When Pt2S3 (space group R-3m) is calculated with r2SCAN+rVV10, the elastic constant (C11) is 203 GPa, the elastic constant (C12) is 69.0 GPa, the elastic constant (C13) is 32.2 GPa, the elastic constant (C33) is 40.9 GPa, the elastic constant (C44) is 31.7 GPa and the elastic constant (C14) is 16.1 GPa.
When wurtzite HgS is calculated with r2SCAN+rVV10, the states at the Fermi level per eV per atom of its element (Hg 5d) is 0.001 and the states at the Fermi level per eV per atom of its element (S 3p) is 0.005.
When ScIn3Bi2O4 (space group Amm2) is calculated with PBEsol (remark: doubtful: the cell and its end members may not have kept one structure), the energy of mixing from Sc2BiO2 and In2BiO2 in the I4/mmm structure is 7.585 meV/atom.
When NaTl3Np3S8 (space group R-3m) is calculated with r2SCAN+rVV10, the theoretical band gap is 0.9 eV.
When Hf3Cu8 (space group Pnma) is calculated with r²SCAN, the mean Bader basin volume (Hf) is 14.1 Å³ and the mean Bader basin volume (Cu) is 14.0 Å³.
We ran HSE06 on a (100) slab of zircon-type YAsO4 (space group I41/amd) (outermost layer O, subsurface YAsO2, from the bulk band edges) and found that its surface electron affinity is 2.9 eV.
When C4H9NO4Se (space group Pc) (+1.6% biaxial strain in the (001) plane) is calculated with rVV10 (remark: doubtful), the mean electron mass is 2.57 m_e.
When C on O's site in scheelite-type SrMoO4 (space group I41/a) (in the growth that favours it most) is calculated with r2SCAN with HSE06 band edges (remark: further charges may be stable), the formation energy with Fermi level at valence band top (charge +3) is -3.81 eV, the formation energy with Fermi level at valence band top (charge +2) is -1.57 eV, the formation energy with Fermi level at valence band top (charge +1) is 1.36 eV, the formation energy with Fermi level at valence band top (charge 0) is 4.56 eV and the formation energy with Fermi level at valence band top (charge -1) is 8.28 eV.
We ran PBEsol on InNbO4 (space group P2/c) (+1.6% uniaxial strain along [100]) and found that its theoretical band gap is 3.2 eV.
When Ca5Pt2Ag2 (space group Cmce) is calculated with r²SCAN, the energy of formation is -0.6 eV/atom.
We ran r²SCAN on Co3Ni2Ir3 (space group C2/m) and found that its log moment slope with log volume is 1.95 and its hydrostatic bulk modulus is 222 GPa.
We ran PBEsol+DMFT on CaNi4O8 (space group R-3m) and found that its largest lasting moment of a d shell in the paramagnet is 1.768 μB and its largest instantaneous moment of a d shell is 1.836 μB.
We ran BEEF-vdW on a neutral vacant Ni site in CaNi3Al2 (space group P6/mmm) (36-atom simulation cell) and found that its density of states within about 0.4 eV of the Fermi level is 0.459 states/eV per atom.
When Na2PdC2 (space group P-3m1) (-2.4% [0001] uniaxial strain) is calculated with PBEsol, the lowest optical phonon at the zone centre (negative if imaginary) is 85.65 cm⁻¹.
We ran HSE06 on MoNb2TaC4 (space group Pmm2) and found that its volume is 11 Å³/atom.
We ran r²SCAN on Sc2AsSe (space group Imma) and found that its density is 4.95 g/cm³, its energy above competing phases is 12 meV/atom, its cohesive energy is 5.12 eV/atom and its states at Fermi level is 0.39 per eV per atom.